Simulation summary

TmPdAs [Pnma], thulium vacancy hopping, path: the easiest by r2SCAN on a learned potential's paths => migration barrier 1.83 eV
(011)-oriented Sn2P2Se6 surface [P21/c], top layer Se, then Sn by r2SCAN+rVV10 => outer atoms move out from slab middle (Se) -0.01 Å